NbO₈Ti₂W (space group Pm, no. 6) | PET-OMat-S (machine-learned potential) | volume of the conventional unit cell: 138.4 Å³ | number of atoms in the cell: 12